Simulation summary

When ZnCa2AsN [P2_1/m] (temperature: 600 K) is calculated with r²SCAN, the cubic anharmonic force as a percentage of the harmonic force at classical thermal displacements is 27, the percentage share of four-phonon interactions in the scattering of heat-conducting phonons is 10 and the tunnelling contribution as a percentage of thermal conductivity is 12.

We ran r²SCAN+U on Na3NiCO7P [P2_1/m] and found that its elastic stiffness constant C11 is 118 GPa, its elastic stiffness constant C12 is 29.6 GPa, its elastic stiffness constant C13 is 53.0 GPa, its elastic stiffness constant C22 is 132 GPa, its elastic stiffness constant C23 is 56.3 GPa and its elastic stiffness constant C33 is 163 GPa.

When Zr3BaN4 [P6_3/mmc] is calculated with r²SCAN, the imaginary part of the dielectric constant due to interband transitions at 3 eV is 2.4 and the imaginary part of the dielectric constant due to interband transitions at 5 eV is 6.7.

When Co2ZnCaF8 [Cmmm] is calculated with r²SCAN+U, the per-axis rms displacement of Ca atoms from equilibrium at 0 K is 0.050 Å, the per-axis rms displacement of Zn atoms from equilibrium at 0 K is 0.043 Å, the per-axis rms displacement of Co atoms from equilibrium at 0 K is 0.042 Å and the per-axis rms displacement of F atoms from equilibrium at 0 K is 0.067 Å.

When melilite-type ZnBa2Ge2O7 is calculated with r²SCAN, the average frequency weighted by the Ba partial VDOS is 100 cm-1, the average frequency weighted by the Zn partial VDOS is 186 cm-1, the average frequency weighted by the Ge partial VDOS is 294 cm-1 and the average frequency weighted by the O partial VDOS is 429 cm-1.

When a Sb self-interstitial (Sb_i) in Ga2SbP [I-42d] is calculated with HSE, the E(+/0) - E_VBM is 0.64 eV and the E_CBM - E(+/0) is 0.96 eV.

When Ir4Cr3V [I4/mmm] is calculated with r²SCAN (remark: metallic, and in good metals electrons carry most of the heat), the B/G is 1.75, the longitudinal sound velocity is 5.34 km s⁻¹, the transverse elastic wave velocity vt is 3.04 km s⁻¹, the average sound velocity is 3.38 km s⁻¹, the Debye temperature is 420 K and the κph,min is 1.1 W/(m·K).

When Bi2Ir [C2/m] is calculated with SevenNet-l3i5 (machine-learned potential), the B0 is 41 GPa.

When MgGeP2(101) on top of CuAlSe2(101), coincidence cell 2 is calculated with r²SCAN+rVV10 (remark: this method missed its lab check), the barrier height for holes going from MgGeP2 to CuAlSe2 is -0.44 eV.

We ran HSE on C5H8BF3N2 [P2_1/m] and found that its theoretical Eg (direct) is 5.17 eV and its theoretical band gap with SOC is 5.17 eV.

We ran r²SCAN+rVV10 on C6H6N10O10 [P21/c] and found that its n(N 2p) per atom summed over filled states is 2.6 and its occupied N 2p band center relative to the valence band maximum is -5.59 eV.

When a N–Ge defect pair (N_O–Ge_Y) in bixbyite Y2O3 is calculated with HSE, the binding energy (EF at midgap, isolated defects minus complex) is 1.36 eV and the binding energy (neutral pair from neutral constituents, isolated defects minus complex) is 3.16 eV.

We ran HSE on interstitial H in SrTeO4 [Pbcn] and found that its E(+/-) - E_VBM is 3.22 eV and its E_CBM - E(+/-) is 1.10 eV.

When Au2PdMg [I-4m2] is calculated with r²SCAN, the intensity reflection coefficient at 450 nm is 51 %, the intensity reflection coefficient at 550 nm is 57 %, the intensity reflection coefficient at 633 nm is 64 % and the intensity reflection coefficient at 650 nm is 65 %.

When VRhS4 [P4_1] is calculated with r²SCAN+rVV10, the ρ_calc is 4.44 g cm⁻³, the formation energy ΔEcp relative to the most competing phases is 56 meV per atom and the cohesive energy of the solid is 4.63 eV per atom.

When Ni11HfP [C2/m] is calculated with r²SCAN, the ρλ product along the least favorable axis is 18.8 ×10⁻¹⁶ Ω m² and the transport spin polarization is 38 %.